Computed values

* Pm-3m LaPd3(110) on top of R-3 MnTiO3(10-14): r2SCAN+rVV10 minimum interfacial distance 2.18 Å, dipole-induced potential shift at the interface -0.47 eV
* Fd-3m Ti2C(110) on top of Pm-3m K3AuO(110): r2SCAN+rVV10 minimum interfacial distance 1.90 Å, dipole-induced potential shift at the interface 2.89 eV
* I4_1md NbP(001) on top of Fd-3m Ge(110), fit 2: r2SCAN+rVV10 minimum interfacial distance 2.65 Å
* P6422 TaSi2(0001) on P63/mmc MoSe2(0001): r2SCAN+rVV10 minimum interfacial distance 2.75 Å, dipole-induced potential shift at the interface -0.09 eV
* Fm-3m HoS(100) on top of Fm-3m CdO(100): r2SCAN+rVV10 minimum interfacial distance 2.13 Å, dipole-induced potential shift at the interface -0.85 eV
* Pm-3n Nb3Sn(100) on top of I-42d SiO2(100): r2SCAN+rVV10 minimum interfacial distance 1.95 Å
* Pm-3m ScPd3(110) on top of Fdd2 Sr3As4(010): r2SCAN+rVV10 minimum interfacial distance 2.41 Å, dipole-induced potential shift at the interface 1.41 eV
* P-43m Cu3TaSe4(100) on top of F-43m GaAs(100), fit 2: r2SCAN+rVV10 minimum interfacial distance 2.34 Å
* P-3m1 TiSe2(0001) on top of Fm-3m RbCl(100): r2SCAN+rVV10 minimum interfacial distance 3.49 Å, dipole-induced potential shift at the interface 0.211 eV
* I-42d SiO2(100) on top of Pm-3m ScF3(110): r2SCAN+rVV10 minimum interfacial distance 1.62 Å
* Pm-3m Ti3AlC(100) on top of F-43m ZnS(110): r2SCAN+rVV10 minimum interfacial distance 2.12 Å, dipole-induced potential shift at the interface 0.199 eV
* Cmcm ZrSi2(001) on top of C2/c NdNbO4(010): r2SCAN+rVV10 minimum interfacial distance 1.82 Å, dipole-induced potential shift at the interface 0.94 eV
* C2/m CuAl(001) on top of C2/m Ga2O3(100): r2SCAN+rVV10 minimum interfacial distance 1.84 Å, dipole-induced potential shift at the interface 0.02 eV
* P-6m2 TaN(10-11) on R3m MoS2(0001): r2SCAN+rVV10 minimum interfacial distance 2.39 Å, dipole-induced potential shift at the interface -0.81 eV
* P6_3/mmc Ru(10-10) on top of Pnma SrHfO3(101): r2SCAN+rVV10 minimum interfacial distance 2.15 Å, dipole-induced potential shift at the interface 1.46 eV
* R-3m LiPb(01-12) on top of I-42d AgAlS2(101): r2SCAN+rVV10 minimum interfacial distance 2.38 Å, dipole-induced potential shift at the interface -0.955 eV
* Pmmn Ag3Sn(001) on top of P4_2/mnm ZnF2(100): r2SCAN+rVV10 minimum interfacial distance 2.57 Å, dipole-induced potential shift at the interface -0.32 eV
* I4/mmm Rb2CaH4(001) on top of I-42d SiO2(001): r2SCAN+rVV10 minimum interfacial distance 1.47 Å
* Pnma Ir3Si4(100) on top of P4_2/nmc ZrO2(001): r2SCAN+rVV10 minimum interfacial distance 1.68 Å, dipole-induced potential shift at the interface 0.776 eV
* Cc Ga2S3(010) on top of P6_3/mmc MoTe2(0001): r2SCAN+rVV10 minimum interfacial distance 2.93 Å
* Fm-3m Ag(111) on top of R-3m Sb2Te2Se(0001): r2SCAN+rVV10 minimum interfacial distance 2.82 Å, dipole-induced potential shift at the interface 0.41 eV
* P6_3/mmc Be(0001) on top of P4_2/mnm GeO2(100): r2SCAN+rVV10 minimum interfacial distance 1.52 Å, dipole-induced potential shift at the interface -0.191 eV
* P41212 Ti5Si4(001) on Fm-3m MgO(100): r2SCAN+rVV10 minimum interfacial distance 1.97 Å, dipole-induced potential shift at the interface 1.35 eV
* Fd-3m LuIr2(111) on top of P6_3/mmc CaIn2P2(0001): r2SCAN+rVV10 minimum interfacial distance 2.58 Å, dipole-induced potential shift at the interface -0.429 eV
* Fm-3m Co2FeGa(110) on top of P4mm BaTiO3(110): r2SCAN+rVV10 minimum interfacial distance 1.89 Å, dipole-induced potential shift at the interface 1.01 eV
* P-3m1 Co2AlSi2(11-20) on top of Fm-3m ScN(100): r2SCAN+rVV10 minimum interfacial distance 1.83 Å, dipole-induced potential shift at the interface 1.87 eV
* Fd-3m YIr2(110) on top of Pnma GeSe(001): r2SCAN+rVV10 minimum interfacial distance 2.39 Å, dipole-induced potential shift at the interface -0.04 eV
* P63/mmc Hf(10-11) on Cmcm Sr2Ta2O7(010): r2SCAN+rVV10 minimum interfacial distance 2.02 Å, dipole-induced potential shift at the interface 1.08 eV
* Pm-3m TaIr3(100) on Fm-3m GeTe(100): r2SCAN+rVV10 minimum interfacial distance 2.41 Å, dipole-induced potential shift at the interface 0.73 eV
* P6_3/mmc Ho(10-11) on top of F-43m ScAuSn(110): r2SCAN+rVV10 minimum interfacial distance 2.83 Å, dipole-induced potential shift at the interface -1.00 eV
* P6/mmm NbAu2(10-10) on top of P4/ncc Sr3SiO5(101): r2SCAN+rVV10 minimum interfacial distance 1.88 Å, dipole-induced potential shift at the interface 2.40 eV
* Fm-3m Ag(111) on top of Pca2_1 ZrO2(110), fit 3: r2SCAN+rVV10 minimum interfacial distance 2.35 Å, dipole-induced potential shift at the interface 0.875 eV